Calculated properties

tetragonal AgIn₅Se₈ in P4̄2m was studied in phonons at Γ and the response to a field (r2SCAN+rVV10), where its static permittivity, as AMSET was given it equals 11.2 and its polar phonon's effective energy equals 18 meV.
Within phonons at Γ and the response to a field (r2SCAN+rVV10), InSb2S4I in C2/m (temperature: 300, carriers: holes, doping: 19) is found to have a static permittivity, as AMSET was given it of 43.0 and a polar phonon's effective energy of 22 meV.